First-principles data

We ran DFT (r2SCAN) on Mn2GaS4 (Fd-3m) and found that its electric field gradient asymmetry η at the sulfur nucleus is 0.00, its absolute value of the nuclear quadrupole coupling constant of sulfur is 13.0 MHz and its S NQR frequency ν_NQR (highest line) is 6.52 MHz.